Computed values

compound	symmetry	functional	result
MgGa2GeO6	P2/c	r²SCAN	unit cell volume 427.6 Å³; number of atoms in the cell 40
Au3In4	R-3m	MACE-MPA-0 (machine-learned potential)	cell volume V (hexagonal axes, 21 atoms) 497.9 Å³
hexagonal ZnSe	-	GGA-PBE	cell volume V (Z = 2) 94.64 Å³; volume per atom 23.66 Å³
HfW2TiO8	Cmmm	r²SCAN	unit cell volume 272.5 Å³; number of formula units Z 2; volume per atom 11.35 Å³
SnCsClBr2	Pmmm	GGA-PBEsol	cell volume V (5 atoms) 177.4 Å³
MnGeF6	R-3	GGA-PBEsol	cell volume V (hexagonal axes, 24 atoms) 317.3 Å³
BaAs2Sb	C2/m	PET-OMAD-S (machine-learned potential)	unit-cell volume (Z = 4) 475.7 Å³
Cu2Pd6Fe	Fmmm	r²SCAN	unit cell volume (Z = 4) 501.8 Å³; volume per atom 13.94 Å³
K3OBr	P4/mbm	HSE	unit cell volume 285.4 Å³; number of formula units Z 2
VReMoO8	P3m1	vdW-DF2	unit cell volume (Z = 1) 178.1 Å³
Bi3Ba2	Immm	r2SCAN+rVV10	conventional cell volume 385.0 Å³; number of formula units Z 2
SnZrO4	I41/amd	r2SCAN+D3(BJ)	unit cell volume 314.2 Å³; number of atoms in the cell 24; volume per atom 13.09 Å³
jeppeite (Ti6K2O13)	C2/m	revPBE	unit cell volume 560.7 Å³; number of formula units Z 2; volume per atom 13.35 Å³
Mn20W3C6	R-3m	r²SCAN	volume of the conventional unit cell (hexagonal axes, Z = 3) 937.9 Å³
GeTe	P63mc	optB88-vdW	volume of the unit cell (4 atoms) 144.9 Å³
Mg2NF	R-3m	DFT-LDA	unit cell volume (hexagonal axes) 127.2 Å³; number of formula units Z 3; volume per atom 10.60 Å³